With r2SCAN, we obtain for Sn₄Si₇C in Pm, No. 6 (biaxial ε_∥ = -2%, (010) plane) a longest distance from C to its first shell of neighbours of 1.891 Å and a strain normal to the (010) plane of 1.525 %.
With HSE06+D3, we obtain for C₉H₃Cl₂NO₂S in C2/c, No. 15 (external pressure of 1.5 GPa) a longest distance from C to its first shell of neighbours of 1.414 Å and a change in volume of -10.21 %.